* mercury sulfide (P3121): PBEsol lowest optical-branch frequency at the BZ center (negative for an imaginary mode) -178.7 cm⁻¹
* MgZnSe2 (P3m1): LDA lowest optical-branch frequency at the BZ center (negative for an imaginary mode) 51.08 cm⁻¹
* Janus SnSSe (P3m1), biaxially strained by +1% in the (0001) plane: PBE+D3(BJ) lowest optical-branch frequency at the BZ center (negative for an imaginary mode) 142.9 cm⁻¹
* TiNbGa2 (Pmmm), biaxially strained by -2.25% in the (001) plane: SevenNet-l3i5 (machine-learned potential) lowest optical-branch frequency at the BZ center (negative for an imaginary mode) 76.40 cm⁻¹